We ran at 532 nm, LDA carried to HSE06's gap by Miller's rule on LiTeF5 [C2] (wavelength: 532) and found that its max. d_eff (phase-matched, λ = 532 nm) is 0.00 pm/V, its phase-matched figure of merit d_eff²/n³ at 532 nm is 0.00 pm²/V², its powder SHG coefficient at 532 nm is 0.84 pm/V and its maximum SHG coefficient d for parallel pump and harmonic polarizations at 532 nm is 1.93 pm/V.